Simulation summary

Crystal, Space group, System, Method, Remark, κL along a in a single 100 nm grain [W m⁻¹ K⁻¹], Intragrain lattice thermal conductivity along b for a grain size of 100 nm [W m⁻¹ K⁻¹], κL along c in a single 100 nm grain [W m⁻¹ K⁻¹]
monoclinic GaMnLa2O6, P21/c, at a temperature of 600 K, r2SCAN+U, -, 2.3, 2.1, 2.1
monoclinic TiRhMnSe4, Cm, at a temperature of 300 K, r2SCAN, "metallic, and in good metals electrons carry most of the heat; the lattice part leaves out scattering by electrons, so may be too high", 0.94, 1.8, 1.1
monoclinic TaHoCa2O6, P21/c, at a temperature of 300 K, r2SCAN, -, 2.4, 2.3, 2.4
inverse spinel copper cobaltite, Imma, at a temperature of 600 K, r2SCAN+U, -, 11, 9.8, 9.6